Calculated properties

[r2SCAN] In3Pd3Mg2 (R-3m): a* minus b* in the CIE L*a*b* colour space = -26.5
[r2SCAN+rVV10] ZnSiBi2 (P-4m2): a* minus b* in the CIE L*a*b* colour space = 7.7